Calculated properties

[DFT-PBEsol] Ba3Fe2ZnO9 [P-3m1]: unit cell volume (15 atoms) = 182.8 Å³
[DFT-PBEsol] NaAgBi2W4O16 [Cm]: unit cell volume = 634.8 Å³, number of atoms in the cell = 48
[DFT-r2SCAN] Ba2Pd2TeSe [C2/m]: unit cell volume = 661.2 Å³, number of formula units Z = 4
[PET-MAD-S 1.6+D3(BJ) (machine-learned potential)] LuHI2 [P6_3/mmc]: volume of the conventional unit cell = 198.8 Å³, number of formula units Z = 2, volume per atom = 24.85 Å³
[DFT-r2SCAN] Fe3Ga2Ge4 [Cmcm]: volume of the conventional unit cell = 514.4 Å³, number of formula units Z = 4
[r²SCAN+rVV10] VWS2Te2 [P-6m2]: volume of the unit cell = 128.7 Å³, number of atoms in the cell = 6, volume per atom = 21.45 Å³
[DFT-r2SCAN] LaCuIn5 [P4/mmm]: volume of the unit cell = 171.6 Å³, number of atoms in the cell = 7
[DFT-PBE] RuCoPtSi6 [Imm2] (remark: doubtful): volume of the conventional unit cell = 264.6 Å³, number of formula units Z = 2, volume per atom = 14.70 Å³
[r²SCAN+U] Ti2Ge2O5 [Pmm2]: unit-cell volume = 939.6 Å³, number of formula units Z = 8
[PBE+D3] In2GaAlO6 [R3]: unit cell volume (hexagonal axes) = 329.1 Å³, number of formula units Z = 3
[DFT-r2SCAN] TiW3CN3 [Amm2]: unit cell volume = 161.3 Å³, number of formula units Z = 2
[DFT-r2SCAN] Mo: volume of the unit cell (2 atoms) = 31.35 Å³
[r²SCAN+rVV10] Cd2Zn3S5 [I-4m2]: volume of the unit cell (20 atoms) = 429.4 Å³
[PET-OMAD-S (machine-learned potential)] CaZnPH [P6_3mc]: cell volume = 129.2 Å³, number of atoms in the cell = 8
[DFT-r2SCAN] Zr4SnB2N2 [P-6m2]: unit cell volume = 123.7 Å³, number of atoms in the cell = 9, volume per atom = 13.74 Å³
[GFN1-xTB (tight binding)] GaN [P63/mmc]: unit-cell volume (Z = 2) = 45.26 Å³